First-principles data

cubic yttrium oxide in Ia3̄, complex formed by an yttrium vacancy and hafnium at the yttrium position by r²SCAN (remark: the host may rearrange around Hf_Y–v_Y(+2); the host may rearrange around Hf_Y–v_Y(+1)) -> (+2/+1) CTL above the VBM 0.02 eV
Y4CTe2 in C2/m, (110) surface, 10.9 Å film by GGA-PBEsol -> surface energy σ 1.10 J/m²
Ag₂BeSiTe₃S in P1 by HSE -> mass density 5.417 g/cc, average nearest-neighbor distance 2.371 Å, length of lattice vector a 6.035 Å, b lattice parameter 6.211 Å, unit-cell edge length c 6.870 Å, mean distance between the silicon site and the 4 closest atoms 2.432 Å
AlGaZnO₄ in Imma, electron self-trapping by r²SCAN (remark: no self-trapped carrier was found) -> polaron self-trapping energy 0.00 eV
Ti₄Sb in Imma by r²SCAN -> Ti-3d N(EF) per eV per Ti atom 0.87, Sb-5s N(EF) per eV per Sb atom 0.005, Sb-5p N(EF) per eV per Sb atom 0.074
Zr₇N₁₀ in C2/m by r²SCAN -> volume per atom 13.8 Å^3/atom
GeB₄O₇ in Pmn2₁, electrons as charge carriers by r²SCAN + spin-orbit coupling -> 900 K Seebeck coefficient when doped to 1e+18 carriers per cubic centimeter -622 uV/K, 900 K Seebeck coefficient when doped to 1e+19 carriers per cubic centimeter -425 uV/K, 900 K Seebeck coefficient when doped to 1e+20 carriers per cubic centimeter -232 uV/K, 900 K Seebeck coefficient when doped to 1e+21 carriers per cubic centimeter -79 uV/K
Ga₂Fe₆B in P6̄2m by r²SCAN -> shear modulus of elasticity 79 GPa, E 204 GPa
ZrMo₂(111)/Zr₂N₂S(0001) by r²SCAN+rVV10 with HSE06 band edges (remark: this method failed a lab check: a barrier's change between two metals on one substrate) -> electron barrier height -0.14 eV, hole barrier height 1.57 eV
Zn₃CdMgS₅ in R3m, ε_[11̄00] = -1%, uniaxial by GGA-PBEsol (remark: without LO-TO splitting) -> highest phonon wavenumber at q = 0 (without LO–TO splitting) 390 cm-1
Ru₃W in Pm3̄m by HSE03 -> lowest zone-center optical phonon frequency (negative if imaginary) 100.7 cm-1
Sr2MgMoO6 in I4/m, Mg on Mo's site by r²SCAN with HSE06 band edges (remark: further charges may be stable) -> (-1/-2) CTL above the VBM 1.60 eV, (-1/-2) CTL below the CBM 1.94 eV, (-2/-3) CTL above the VBM 1.75 eV, (-2/-3) CTL below the CBM 1.80 eV, (-3/-4) CTL above the VBM 2.15 eV, (-3/-4) CTL below the CBM 1.40 eV
H4SnP2F2 in C2/m, -2% biaxial strain in the (001) plane by DD-PBE0 -> theoretical band gap 2.97 eV
RuAsP in Pmn2₁, temperature: 300 by r²SCAN -> lattice thermal conductivity κL in the c direction at 300 K from the phonon BTE with the r2SCAN functional 33.12 W/mK, relative increase in r²SCAN κ_lat at T = 300 K on removing phonon-isotope scattering 5.4 %
P4/mmm TiAl(001) on P6222 CrSi2(10-10) by r²SCAN+rVV10 -> shortest distance across the interface 2.24 Å
Pd₂Pt₂La₄As₃P in Pmm2 by SevenNet-l3i5 (machine-learned potential) -> volume per atom 22.4 Å^3/atom
AcCsS₂ in R3m, (112̄0) facet, 8.8 Å thin film by HISS+SOC -> VBM depth below vacuum 4.90 eV
C₉H₇ClO₂ in P2₁/c by r²SCAN+rVV10 -> effective mass mn* for electrons 5° away from the c axis 6.8 m0, me* along b 6.9 m0, effective electron mass at 5° to the a* axis 32 m0
Ag(111) on Ta2C(01−11) (anti-CdI2 structure) by r²SCAN+rVV10 -> work of separation 2.37 J/m², work of adhesion (capped at twice the metal surface energy) 2.37 J/m², wetting angle 24 °, interfacial distance 2.30 Å
c-boron arsenide, complex formed by beryllium at the boron position and an arsenic antisite on the boron site by r²SCAN -> lowest total energy found for defects 4.78 Å apart minus that of the nearest pair in the +1 charge state 0.25 eV
Sr₃BaSb₂O in I4mm by r²SCAN+rVV10 shifted to the HSE06 gap -> theoretical offset of the absorption onset above the band gap 0.02 eV, direct absorption onset at α = 10 μm⁻¹ 2.50 eV, direct optical absorption coefficient α at λ = 589 nm 4.9 per μm, η_max of an ideal 0.5 μm thick solar cell (direct transitions only) 32.3 %
wurtzstannite copper zinc germanium sulfide, aluminum at the zinc position by r²SCAN with HSE06 band edges (remark: further charges may be stable) -> (+1/-1) CTL above the VBM 1.54 eV, (+1/-1) CTL below the CBM 0.23 eV
GaSn₂O in R3m by HSE -> lowest zone-center optical phonon frequency (negative if imaginary) 29.10 cm-1
In₃Zr in Pm3̄m by r²SCAN -> Zr 4d electron count per atom (filled states) 3.2, barycentre of the filled part of the Zr 4d band referenced to the Fermi energy -2.36 eV, In 5s electron count per atom (filled states) 1.1, barycentre of the filled part of the In 5s band referenced to the Fermi energy -6.10 eV, In 5p electron count per atom (filled states) 2.0, barycentre of the filled part of the In 5p band referenced to the Fermi energy -3.94 eV